Simulation summary

PET-MAD-S 1.6+D3(BJ) (machine-learned potential) run on CdZn3Se3Te in Ima2 finished: compression modulus = 55 GPa
r²SCAN+rVV10 shifted to the HSE06 gap run on Rb2CaPaTe4 in P2/m finished: calculated absorption threshold measured from the band-gap energy = 1.15 eV, energy at which direct absorption first reaches 10 per micrometre = 3.74 eV, direct absorption coefficient at 589 nm = 0.21 per μm, ideal solar cell efficiency for a 0.5 μm thick absorber with direct absorption only = 8.7 %